Computed values

| formula | space group | method | remark | result |
|---|---|---|---|---|
| Zn-substituted CuSn (5 of 10 Sn sites) | - | DFT (r2SCAN) | it fails the test of stability | relative volume change upon formation from the pure elements -0.86 %; enthalpy of formation 0.0428 eV/atom; energy relative to competing phases 0.1227 eV/atom |
| Mo2CoNi | I4/mmm | PBEsol+DMFT | - | coefficient of the T-linear term in the electronic heat capacity 11.940 mJ/(mol K²) |